According to r2SCAN, Sr2Ga7Ge (P-4m2) has an interband imaginary permittivity ε″ at 3 eV of 22 and an interband imaginary permittivity ε″ at 5 eV of 5.6.

At the r2SCAN level, SrIrSn₃ (I4mm, #107) shows a DOS at the Fermi level of 0.33 per eV per atom.

At the r²SCAN+U+rVV10 level, CsTi₂Cl₇ (P2/c, #13) (evaluated at temperature T = 300 K) shows a median mean free path of heat-carrying phonons of 13 nm, a median vg (heat carriers) of 1.8 km s⁻¹ and a median relaxation time τ of the heat carriers of 7.5 ps.

At the HSE06+SOC level, holes in Bi4Si3O12 (I-43d) shows a maximum PF/τ at room temperature of 8.6 ×10¹⁰ W/(m K² s), a maximum PF/τ at 600 K of 16 ×10¹⁰ W/(m K² s) and a maximum PF/τ at 900 K of 18 ×10¹⁰ W/(m K² s).

According to PBEsol, a (112̄0) slab of MgCd₂ZnS₄ (R3m, #160) (8.0 Å slab) has a surface electron affinity of 4.0 eV.

At the SevenNet-0 (machine-learned potential) level, Tl₂HgSiSe₄ (I4̄2m, #121) (sheared by +1.2% between the [110] and [001] axes) shows an E_strain of 0.025 meV/atom and a shear stress τ of 0.025 GPa.

At the r²SCAN+U level, Pu₂Cl₂F₃ (C2/m, #12) shows a magnetic moment of 0.0 Bohr magnetons per atom.

According to r2SCAN, NaCuCrS₃ (P2₁/m, #11) has an abs(CQ) for Cu of 21.8 MHz, a highest ν_NQR(Cu) of 11.6 MHz, a Vzz at the Cr nucleus of 1.62 ×10²¹ V/m², an electric field gradient asymmetry η at the chromium nucleus of 0.27, an abs(CQ) for Cr of 5.86 MHz and a highest ν_NQR(Cr) of 2.97 MHz.

At the HSE06 level, TlSb (C2/m, #12) shows a calculated band-gap energy of 0.0 eV.

At the r2SCAN level, CaAuGa2Al (Imm2) shows a real part ε1 of the complex permittivity for 633 nm light of 5.0 and an ε″(633 nm) of 30.

According to r2SCAN, HfTi₂Nb (P4/mmm, #123) has an energy width ΔE of the hyperbolic window of 0.00 eV and an average interband contribution to Im(ε) in the 800–2500 nm range of 46.

According to r2SCAN, HfRhGa5 (P4/mmm) has an average volume per atom of 17 Å³/atom.

At the r2SCAN level, BaRh4Se8 (C2/m) shows an n-type DOS effective mass of 1.3 m_0, a conduction band effective density of states Nc at room temperature of 3.5e+19 per cm³, an energy distance from the lowest conduction band to the next of 0.28 eV, a hole eff. mass of 0.77 m_0, a DOS effective mass m*_DOS (holes) of 1.9 m_0 and a Nv at room temperature of 6.5e+19 per cm³.

At the r2SCAN level, Vac_Y⁰ in YPtP (P6̄m2, #187) (Y-rich conditions) shows a formation energy before geometry optimization of 4.77 eV and a variation of the total magnetic moment of 0.0 μ_B.

At the r²SCAN+SOC level, Zr2MnGa8 (P4/mmm) shows a μ_orb of Zr (spins ∥ c) of 0.000 μ_B.

At the HSE06 level, GaB2N2P (P3m1) shows an electronic DOS in a window of about ±0.4 eV centered on the Fermi energy of 0.080 states/eV per atom.

At the r2SCAN level, ferroelectric SrBi₂Nb₂O₉ shows an n-type DOS effective mass of 2.0 m_0, a conduction band effective density of states Nc at room temperature of 7.2e+19 per cm³, an energy distance from the lowest conduction band to the next of 0.02 eV, a hole eff. mass of 3.8 m_0, a DOS effective mass m*_DOS (holes) of 4.0 m_0 and a Nv at room temperature of 2e+20 per cm³.

At the r2SCAN level, LaNiZnN (P4/nmm, #129) shows a CIE L* of 76, an a* coordinate in CIELAB color space of -3, a b* of 7 and a CIELAB chroma C* of 7.

According to r²SCAN with HSE06 band edges, Hᵢ in La₃AlO₆ (Cmc2₁, #36) (Δμ at the growth limit of lowest defect ΔHf) has a midgap formation energy of 0.81 eV.

At the r2SCAN level, Cd₂OSe (Cmc2₁, #36) shows an interband imaginary permittivity ε″ at 0.5 eV of 1.3, an interband imaginary permittivity ε″ at 0.75 eV of 1.1, an interband imaginary permittivity ε″ at 1 eV of 1.5, an interband imaginary permittivity ε″ at 1.25 eV of 1.7, an interband imaginary permittivity ε″ at 1.5 eV of 1.8 and an interband imaginary permittivity ε″ at 2 eV of 1.9.

At the SCAN level, a (010) slab of Pb₄SSe₃ (C2/m, #12) (4.3 Å slab) (remark: doubtful: it includes the strain energy of another functional's geometry) shows a surface formation energy of 0.3 J/m^2.

According to r2SCAN, Ca₂Ni₄SnSi (P3̄m1, #164) has an unscreened plasma energy of the conduction electrons of 5.27 eV, a minimum unscreened plasma energy over polarizations of 2.48 eV, a lowest plasmon frequency of 13.23 eV, a plasmonic quality factor −ε1/ε2 at 633 nm of 0.19, an opaque-surface solar absorptance α_sol of 42 % and a daylight transmission at 10 nm thickness of 39 %.

At the r²SCAN+rVV10 level, the Im3̄m Cr(111)/P6₃mc CdS(0001)A interface (remark: this method failed a lab check: work of separation) shows a W_sep of 2.40 J/m^2.

At the r²SCAN with HSE06 band edges level, Si_Al in Ba₃AlF₉ (Pnma, #62) shows a no-phonon line energy for hole trapping by the defect in charge state -3 of 6.84 eV, an E_rel (h⁺ capture at q = -3) of 1.51 eV, an average phonon energy for hole capture in charge state -3 of 38 meV, a lower bound on the HR factor for hole capture at charge -3 of 40.0, a classical barrier height Eb for nonradiative h⁺ capture at q = -3 of 4.69 eV and a PL band maximum ħω_max for radiative capture of a VBM hole in charge state -3 of 5.33 eV.